{"formula": "O2 Pb1 Y2", "sg": "I4/mmm", "xc": "r2SCAN", "width of the hyperbolic region [eV]": 1.96, "absorptive part ε2 of the interband dielectric function averaged from 800 to 2500 nm": 1.1}
{"formula": "O24 P6 Sb1 Ti3 V2", "sg": "R3", "xc": "r2SCAN+U", "magnetic moment per atom [μ_B/atom]": 0.14}
{"formula": "La5 Sn1 Te4", "sg": "I4/m", "xc": "r2SCAN+rVV10", "interband part of Im ε(ω) at a photon energy of 0.5 eV": 9.0, "interband part of Im ε(ω) at a photon energy of 0.75 eV": 2.6, "interband part of Im ε(ω) at a photon energy of 1 eV": 1.4, "interband part of Im ε(ω) at a photon energy of 1.25 eV": 2.2, "interband part of Im ε(ω) at a photon energy of 1.5 eV": 6.1, "interband part of Im ε(ω) at a photon energy of 2 eV": 7.3}
{"formula": "paracelsian-type SrGa2Si2O8", "case": "F-on-O substitution (FO), 4e (0.27, 0.64, 0.01)", "xc": "r2SCAN with HSE06 band edges", "(+/-) transition level above the valence band [eV]": 4.42, "(+/-) transition level below the conduction band [eV]": 1.55}
{"formula": "Al1 N1 Ti3", "sg": "P4/mbm", "case": "at the lattice parameters of Ti3GaN", "xc": "LDA", "electronic DOS in a window of about ±0.4 eV centered on the Fermi energy [states/eV per atom]": 0.817}
{"formula": "Fm-3m Pt(110) on Pnma Sb2S3(100)", "xc": "r2SCAN+rVV10", "remark": "this method failed a lab check: work of separation", "work of separation (WoS) [J m⁻²]": 1.78}
{"formula": "YCuS2", "sg": "P3m1", "xc": "r2SCAN", "cv at 298 K [J g⁻¹ K⁻¹]": 0.425}
{"formula": "Cr2 O12 P3", "sg": "R-3", "xc": "r2SCAN+U", "calculated density [g/cc]": 3.09}
{"formula": "Ga5As2PS3", "sg": "Pmm2", "case": "holes", "xc": "r2SCAN+SOC", "peak relaxation-time-normalized power factor at room temperature with S at least 100 μV K⁻¹ in absolute value [×10¹⁰ W/(m K² s)]": 8.6}
{"formula": "copper molybdate (CuMoO4)", "sg": "P-1", "xc": "r2SCAN+U", "calculated band-gap energy [eV]": 2.09}
{"formula": "antifluorite sodium sulfide", "sg": "Fm-3m", "xc": "HSE06+D3", "bulk modulus B [GPa]": 36, "measured": "bulk modulus = 49.4 GPa (antifluorite)"}
{"formula": "Al1 Au2 Ga1 Y1", "sg": "P4/nmm", "xc": "r2SCAN", "electric field gradient Vzz at Y [×10²¹ V/m²]": 3.49, "EFG asymmetry (Y)": 0.00, "electric field gradient Vzz at Ga [×10²¹ V/m²]": -2.93, "EFG asymmetry (Ga)": 0.00, "absolute value of eQV_zz/h at the gallium nucleus [MHz]": 12.1, "highest-frequency Ga NQR line [MHz]": 6.07}
{"formula": "Bi2 Ni1 Ru1 Zr2", "sg": "I-42d", "case": "holes in the valence band", "xc": "HSE06+SOC", "(PF/τ)_max (300 K) [×10¹⁰ W/(m K² s)]": 13, "(PF/τ)_max (600 K) [×10¹⁰ W/(m K² s)]": 38, "(PF/τ)_max (900 K) [×10¹⁰ W/(m K² s)]": 60}
{"formula": "Co1 Rh1 Se4 Ti1", "sg": "Cm", "xc": "r2SCAN", "convex hull distance ΔE_hull [meV atom⁻¹]": 12, "atomisation energy per atom [eV atom⁻¹]": 4.35, "calculated density [g/cc]": 6.67}
{"formula": "Ga1 Ir1", "sg": "C2/m", "xc": "r2SCAN", "5d-projected electron count per Ir site in the occupied bands": 8.1, "centroid of the occupied Ir 5d PDOS (EF = 0) [eV]": -3.14, "4s-projected electron count per Ga site in the occupied bands": 1.0, "centroid of the occupied Ga 4s PDOS (EF = 0) [eV]": -8.13, "4p-projected electron count per Ga site in the occupied bands": 2.1, "centroid of the occupied Ga 4p PDOS (EF = 0) [eV]": -5.06}
{"formula": "Ag1 Lu1 Te2", "sg": "P-421m", "xc": "r2SCAN+rVV10", "calculated band-gap energy [eV]": 1.03}
{"formula": "Mg1 O5 Zr2", "sg": "Cmcm", "xc": "LDA", "calculated minimum direct band gap [eV]": 4.360}
{"formula": "C4H12F6N10Si", "sg": "P-1", "xc": "r2SCAN+rVV10", "G [GPa]": 11.5, "Young's modulus [GPa]": 30.5, "negative ratio of transverse to axial strain": 0.33, "calculated density [g/cc]": 1.99, "bulk modulus −V(∂P/∂V) [GPa]": 24.2, "elastic anisotropy index Aᵁ": 4.3}
{"formula": "Ca1 Ir2 P1 Si1", "sg": "I4mm", "xc": "rSCAN", "electronic DOS in a window of about ±0.2 eV centered on the Fermi energy [states/eV per atom]": 0.286}
{"formula": "Ag1 K2 P1 Se4", "sg": "Fddd", "xc": "r2SCAN", "r2SCAN band gap without spin-orbit coupling [eV]": 1.63}
{"formula": "gold(I) fluoride (AuF)", "sg": "P21/m", "case": "for T = 300 K", "xc": "r2SCAN+rVV10", "lattice thermal conductivity κL [W/mK]": 11, "phonon thermal conductivity of the isotopically pure crystal [W/mK]": 11, "lattice thermal conductivity at a crystallite size of 100 nm [W/mK]": 7.9, "lattice thermal diffusivity αL [mm²/s]": 4.1, "heat capacity at constant volume (Cv) [MJ/(m³ K)]": 2.56, "anharmonic linewidth/frequency (heat-capacity-weighted, %)": 2.0}
{"formula": "Cd4 Hg1 S4 Te1", "sg": "I-4m2", "xc": "Stillinger-Weber (force field)", "remark": "without LO-TO splitting", "highest Γ-point phonon frequency [cm^-1]": 371}
{"formula": "Al1 As1 Ga3 N3", "sg": "Pm", "case": "biaxially strained by -2.4% in the (001) plane", "xc": "r2SCAN", "electronic DOS in a window of about ±0.2 eV centered on the Fermi energy [states/eV per atom]": 0.054, "energy difference ΔE with respect to the unstrained lattice [meV atom⁻¹]": 14.29, "half-trace of the in-plane stress tensor (compression negative) [GPa]": -7.030}
{"formula": "Co1 Pt2 Si3 Ti3", "sg": "P3m1", "xc": "SCAN", "electronic DOS in a window of about ±0.2 eV centered on the Fermi energy [states/eV per atom]": 0.528}
{"formula": "Bi1 F1 O4 Te1", "sg": "C2/m", "xc": "r2SCAN", "electric field gradient Vzz at Bi [×10²¹ V/m²]": -9.00, "EFG asymmetry (Bi)": 0.57, "absolute value of eQV_zz/h at the bismuth nucleus [MHz]": 91.8, "highest-frequency Bi NQR line [MHz]": 14.9, "electric field gradient Vzz at Te [×10²¹ V/m²]": 5.42, "EFG asymmetry (Te)": 0.80}
{"formula": "Ir4 Si3", "sg": "P-3m1", "xc": "r2SCAN", "volume [A^3/atom]": 14.2}
{"formula": "Pt3 Sc4 Zn1", "sg": "P4/mmm", "xc": "MACE-MPA-0 (machine-learned potential)", "bulk modulus B [GPa]": 112}
{"formula": "CrV3S6", "sg": "P-1", "xc": "r2SCAN", "3d-projected electron count per Cr site in the occupied bands": 4.8, "centroid of the occupied Cr 3d PDOS (EF = 0) [eV]": -2.90, "3d-projected electron count per V site in the occupied bands": 3.7, "centroid of the occupied V 3d PDOS (EF = 0) [eV]": -2.27, "3p-projected electron count per S site in the occupied bands": 4.6, "centroid of the occupied S 3p PDOS (EF = 0) [eV]": -3.70}
{"formula": "Ba1 Ca6 O17 V4", "sg": "R-3m", "case": "electrons as charge carriers", "xc": "HSE06+SOC", "remark": "The electrons are so heavy that they may hop rather than move in bands, which the calculation assumes", "thermopower S with 1e+18 carriers/cm³ at 600 K [μV/K]": -840, "thermopower S with 1e+19 carriers/cm³ at 600 K [μV/K]": -642, "thermopower S with 1e+20 carriers/cm³ at 600 K [μV/K]": -443, "thermopower S with 1e+21 carriers/cm³ at 600 K [μV/K]": -241}
{"formula": "Co1 Ti2", "sg": "I4/mmm", "case": "P = 4 GPa", "xc": "PET-OMat-S (machine-learned potential)", "remark": "without LO-TO splitting", "highest Γ-point phonon frequency [cm^-1]": 344}
{"formula": "La3Hf2ScGa6", "sg": "Cmmm", "xc": "BLYP", "calculated band-gap energy [eV]": 0.00}
{"formula": "Ta4CS5", "sg": "C2/m", "xc": "r2SCAN", "absorptive part ε2 of the interband dielectric function averaged from 800 to 2500 nm": 7.1}